zircon-type yttrium orthovanadate | GLLB-SC | calculated ΔEg (smallest vertical gap minus band gap, GLLB-SC) 0.00 eV